Computed values

| Formula | Space group | Functional | Result |
|---|---|---|---|
| Ba8Nb7O24 | P3m1 | DFT (r2SCAN) | plasma frequency ωp along a 1.23 eV; plasma energy along the b direction 1.23 eV; plasma frequency along the c axis 0.04 eV |
| SnBiSb2 | R-3m | r2SCAN+rVV10 | plasma frequency ωp along a 8.27 eV; plasma energy along the b direction 8.27 eV; plasma frequency along the c axis 8.67 eV; largest principal value of the plasma frequency tensor 8.67 eV |